When AlAuF6 (R-3) is calculated with DFT (PBEsol), the unit cell volume (hexagonal axes, Z = 3) is 298.2 Å³. When H2 O2 Sr1 (Pnma, orthorhombic) is calculated with vdW-DF3-opt2, the conventional cell volume is 229.8 Å³, the number of formula units Z is 4 and the volume per atom is 11.49 Å³. When Ba1 O3 Te1 (Pnma, orthorhombic) is calculated with DFT (r2SCAN), the volume of the conventional unit cell is 398.4 Å³ and the number of atoms in the cell is 20. We ran r2SCAN+rVV10 on In2 Li1 Pt1 (Fm-3m, cubic) and found that its cell volume (16 atoms) is 276.3 Å³ and its volume per atom is 17.27 Å³. We ran DFT (r2SCAN) on Li3 Nb1 O4 (I4/mmm, tetragonal) and found that its cell volume is 142.5 Å³ and its number of atoms in the cell is 16. When Be2 Pd2 Ru1 (I4/mmm, tetragonal) is calculated with DFT (r2SCAN), the unit cell volume is 117.1 Å³ and the number of atoms in the cell is 10. When Br4 Li3 Na1 (Pm-3m, cubic) is calculated with DFT (PBE), the cell volume V is 182.2 Å³, the number of formula units Z is 1 and the volume per atom is 22.78 Å³. We ran DFT (r2SCAN) on Al4 Au1 Ge2 Sr1 (R-3m, rhombohedral) and found that its unit cell volume (hexagonal axes) is 508.1 Å³, its number of atoms in the cell is 24 and its volume per atom is 21.17 Å³. We ran HSE12s on S1 Ta1 (Cm, monoclinic) and found that its cell volume is 128.9 Å³ and its number of formula units Z is 4. When Al5 Cu4 Ni1 (P4/mmm, tetragonal) is calculated with DFT (r2SCAN), the unit cell volume is 126.4 Å³, the number of atoms in the cell is 10 and the volume per atom is 12.64 Å³. We ran PET-MAD-S 1.6 (machine-learned potential) on Cs1 In1 Mo2 O8 (P-3m1, trigonal) and found that its unit cell volume is 241.6 Å³, its number of formula units Z is 1 and its volume per atom is 20.14 Å³. We ran r2SCAN+D3(BJ) on Hf3 S1 Se2 Te3 (P3m1, trigonal) and found that its unit-cell volume is 246.3 Å³, its number of atoms in the cell is 9 and its volume per atom is 27.37 Å³. We ran PET-OMat-S (machine-learned potential) on Ca2Pt3Cu (R-3m) and found that its unit cell volume (hexagonal axes) is 332.3 Å³ and its number of atoms in the cell is 18. We ran PET-OMat-S (machine-learned potential) on La5 Sn1 Zn2 (I4/mcm, tetragonal) and found that its volume of the conventional unit cell is 985.4 Å³, its number of formula units Z is 4 and its volume per atom is 30.79 Å³. We ran HISS on monoclinic DyNbO₄ and found that its cell volume is 293.5 Å³ and its number of formula units Z is 4. We ran PBE+D3(BJ) on kesterite Cu₂ZnSnSe₄ (I-4, tetragonal) and found that its unit cell volume is 372.2 Å³ and its number of atoms in the cell is 16. When PbPd2O4 (I41/a) is calculated with DFT (r2SCAN), the cell volume (28 atoms) is 342.2 Å³. We ran DFT (PBEsol) on Cu1 La6 Zn1 (P4/mmm, tetragonal) and found that its volume of the unit cell (Z = 1) is 230.3 Å³ and its volume per atom is 28.79 Å³. We ran MACE-MPA-0 (machine-learned potential) on Au2 Nb5 Zr1 (P-4m2, tetragonal) and found that its conventional cell volume is 145.8 Å³ and its number of atoms in the cell is 8. When Be1 F1 H1 (Pna2₁, orthorhombic) is calculated with r2SCANh, the unit cell volume is 122.4 Å³ and the number of atoms in the cell is 12. When Ag1 Na1 Se4 Y2 (P2/m, monoclinic) is calculated with DFT (r2SCAN), the volume of the conventional unit cell (Z = 1) is 198.5 Å³ and the volume per atom is 24.81 Å³. We ran DFT (PBEsol) on Al6 As1 P2 Sb3 (P31m, trigonal) and found that its volume of the conventional unit cell (12 atoms) is 300.5 Å³. When LaMnSi2 (P21/m) is calculated with DFT (r2SCAN), the volume of the conventional unit cell is 156.3 Å³ and the number of formula units Z is 2. When MgV2O6 (C2/m) is calculated with hybrid DFT (HSE06), the volume of the conventional unit cell (18 atoms) is 238.2 Å³.